Calculated properties

MnSO₄ in I4̄
functional: PBEsol+U+V
d-orbital contribution to the valence band maximum from PBEsol+U+V: 10 %
mean linear-response U: 7.31 eV
mean linear-response V (metal–ligand): 1.50 eV